Compound & Symmetry & Case & Theory & Remark & Formation energy (E$_F$ = E$_g$/2) [eV] \\
\hline
Ag$_2$GaAlTe$_4$ & I$\bar{4}$ & Va$_\text{Ag}$, site 2c at 0 0.5 0.25, in the growth that favours it most & r²SCAN+rVV10 with HSE06 band edges & - & -0.20 \\
C$_{20}$H$_{14}$N$_2$O$_8$ & P$\bar{1}$ & Va$_\text{H}$, site 2i at 0.38 0.3 0.01, in equilibrium with the phases into which the crystal would decompose & r²SCAN+rVV10 with HSE06 band edges & further charges may be stable & 1.53 \\
niobium dioxide (NbO$_2$) & P2$_1$/c & Va$_\text{Nb}$, in the growth that favours it most & r²SCAN with HSE06 band edges & - & 1.26 \\
Zn$_2$GeSiP$_4$ & I$\bar{4}$ & O$_\text{P}$, in the growth that favours it most & r²SCAN with HSE06 band edges & - & 2.47 \\
La$_2$ZnPtO$_6$ & P2$_1$/c & O$_\text{i}$, in the growth that favours it most & r²SCAN with HSE06 band edges & further charges may be stable & 2.81 \\
klebelsbergite (Sb$_4$O$_4$(SO$_4$)(OH)$_2$) & - & Va$_\text{Sb}$, site 4a at 0.1 0.41 0.16, in equilibrium with the phases into which the crystal would decompose & r²SCAN with HSE06 band edges & - & 0.87 \\
BaCu$_2$GeS$_4$ & P3$_1$21 & Ba$_\text{Cu}$, in the growth that favours it most & r²SCAN with HSE06 band edges & further charges may be stable & 2.61 \\
In$_3$AlSb$_4$ & P$\bar{4}$3m & Sn$_\text{In}$, in the growth that favours it most & r²SCAN+rVV10 with HSE06 band edges & - & 0.20 \\
Ca$_3$Si$_8$P$_{14}$ & P2$_1$/c & H$_\text{i}$, in the growth that favours it most & r²SCAN with HSE06 band edges & - & 1.04 \\
molybdenite (molybdenum disulphide) & P6$_3$/mmc & H$_\text{i}$, in the growth that favours it most & r²SCAN+rVV10 with HSE06 band edges & - & 2.02 \\
platinum(II) sulfide (PtS) & P4$_2$/m & Cl$_\text{S}$, in the growth that favours it most & r²SCAN with HSE06 band edges & - & 1.29 \\
P-Cu$_2$MoS$_4$ & - & Tm substitutional on Cu, defect formation energy minimized over growth conditions & r²SCAN+rVV10 with HSE06 band edges & further charges may be stable & 3.16 \\
Nb$_2$Pd$_3$Se$_8$ & Pbam & N$_\text{Se}$, site 4g at 0.03 0.84 0, in the growth that favours it most & r²SCAN with HSE06 band edges & - & 2.66 \\
CrVO4-type InPO4 & Cmcm & Cl on O's site, site 8f at 0 0.25 0.06, in the growth that favours it most & r²SCAN with HSE06 band edges & - & 1.26 \\
Zn$_4$BeS$_5$ & I$\bar{4}$m2 & Be$_\text{Zn}$, site 4e at 0 0 0.2, in the growth that favours it most & r²SCAN with HSE06 band edges & - & 0.10 \\
Cu$_2$Ga$_2$TeS$_3$ & C2 & Ga$_\text{Cu}$, in the growth that favours it most & r²SCAN with HSE06 band edges & further charges may be stable & 1.38 \\
Bi$_2$GeO$_5$ & Cmc2$_1$ & Va$_\text{Ge}$, in the growth that favours it most & r²SCAN with HSE06 band edges & - & 3.49 \\
Ag$_3$BiCd$_2$O$_6$ & C2/m & Sn$_\text{Bi}$, in equilibrium with the phases into which the crystal would decompose & r²SCAN with HSE06 band edges & - & 1.20 \\
BaY4Si5O17 & P21/m & interstitial H, in the growth that favours it most & r²SCAN with HSE06 band edges & - & 1.23 \\
Ru$_3$Al$_2$Si$_3$ & P$\bar{1}$ & B$_\text{Si}$, site 2i at 0.27 0.03 0.52, in the growth that favours it most & r²SCAN with HSE06 band edges & - & 0.34 \\
Bi2O2Se & C2/c & Pb on Bi's site, in the growth that favours it most & r²SCAN+rVV10 with HSE06 band edges & - & 0.61 \\
SrBiO$_2$Br & Cmcm & Va$_\text{Br}$, in the growth that favours it most & r²SCAN with HSE06 band edges & further charges may be stable & 0.71 \\
HfSnS$_3$ & Pnma & Hf$_\text{i}$, in the growth that favours it most & r²SCAN+rVV10 with HSE06 band edges & further charges may be stable & 2.08 \\
clinopyroxene CaZnGe2O6 & C2/c & Zn vacancy, in the growth that favours it most & r²SCAN with HSE06 band edges & - & 3.37 \\